Calculated properties

Task: estimate the r2SCAN+rVV10 result for SrPtBi2 (space group Cmcm, #63).
Answer: states at the Fermi level per eV per atom of its element (Sr 4d) 0.20, states at the Fermi level per eV per atom of its element (Pt 5d) 0.24, states at the Fermi level per eV per atom of its element (Bi 6s) 0.035 and states at the Fermi level per eV per atom of its element (Bi 6p) 0.33

Q: What does r²SCAN give for Ti6V7 (space group R-3m)?
A: The states at the Fermi level per eV per atom of its element (Ti 3d) is 1.66 and the states at the Fermi level per eV per atom of its element (V 3d) is 1.30.

Q: What does r²SCAN give for LaSc5Ru4 (space group P4/mmm, #123)?
A: The states at the Fermi level per eV per atom of its element (La 5d) is 1.57, the states at the Fermi level per eV per atom of its element (La 4f) is 0.19, the states at the Fermi level per eV per atom of its element (Sc 3d) is 0.52 and the states at the Fermi level per eV per atom of its element (Ru 4d) is 0.36.

Task: estimate the r²SCAN result for GdV2Al20 (space group Fd-3m, #227).
Answer: states at the Fermi level per eV per atom of its element (Gd 5d) 0.47, states at the Fermi level per eV per atom of its element (Gd 4f) 0.11, states at the Fermi level per eV per atom of its element (V 3d) 0.71 and states at the Fermi level per eV per atom of its element (Al 3p) 0.18

Q: What does r²SCAN give for Hf3Ti3Sn (space group P6_3/m, #176)?
A: The states at the Fermi level per eV per atom of its element (Hf 5d) is 0.69, the states at the Fermi level per eV per atom of its element (Ti 3d) is 0.97, the states at the Fermi level per eV per atom of its element (Sn 5s) is 0.009 and the states at the Fermi level per eV per atom of its element (Sn 5p) is 0.083.

Task: estimate the r²SCAN result for Pd3AuSb8 (space group R-3).
Answer: states at the Fermi level per eV per atom of its element (Pd 4d) 0.18, states at the Fermi level per eV per atom of its element (Au 5d) 0.12, states at the Fermi level per eV per atom of its element (Sb 5s) 0.051 and states at the Fermi level per eV per atom of its element (Sb 5p) 0.28

Task: estimate the r2SCAN+rVV10 result for TaNb2WSe8 (space group Imm2, #44).
Answer: states at the Fermi level per eV per atom of its element (Ta 5d) 0.73, states at the Fermi level per eV per atom of its element (Nb 4d) 0.27, states at the Fermi level per eV per atom of its element (W 5d) 0.85 and states at the Fermi level per eV per atom of its element (Se 4p) 0.074

Task: estimate the r²SCAN result for Sr2RuGa6 (space group P-3m1, #164).
Answer: states at the Fermi level per eV per atom of its element (Sr 4d) 0.15, states at the Fermi level per eV per atom of its element (Ru 4d) 0.70, states at the Fermi level per eV per atom of its element (Ga 4s) 0.029 and states at the Fermi level per eV per atom of its element (Ga 4p) 0.24

Q: What does r2SCAN+U give for CaPd3V4O12 (space group R-3, #148)?
A: The states at the Fermi level per eV per atom of its element (Ca 3d) is 0.009, the states at the Fermi level per eV per atom of its element (Pd 4d) is 0.22, the states at the Fermi level per eV per atom of its element (V 3d) is 0.056 and the states at the Fermi level per eV per atom of its element (O 2p) is 0.033.

Q: What does r²SCAN give for Ti3SiCN (space group P-3m1, #164)?
A: The states at the Fermi level per eV per atom of its element (Ti 3d) is 0.43, the states at the Fermi level per eV per atom of its element (Si 3p) is 0.11, the states at the Fermi level per eV per atom of its element (C 2p) is 0.032 and the states at the Fermi level per eV per atom of its element (N 2p) is 0.069.

Task: estimate the r²SCAN result for ScCoSi2 (space group Cmcm, #63).
Answer: states at the Fermi level per eV per atom of its element (Sc 3d) 0.38, states at the Fermi level per eV per atom of its element (Co 3d) 0.26 and states at the Fermi level per eV per atom of its element (Si 3p) 0.093

Task: estimate the r²SCAN result for BaLaPd2Sn4 (space group Amm2, #38).
Answer: states at the Fermi level per eV per atom of its element (Ba 5d) 0.35, states at the Fermi level per eV per atom of its element (La 5d) 0.63, states at the Fermi level per eV per atom of its element (La 4f) 0.090, states at the Fermi level per eV per atom of its element (Pd 4d) 0.23, states at the Fermi level per eV per atom of its element (Sn 5s) 0.052 and states at the Fermi level per eV per atom of its element (Sn 5p) 0.33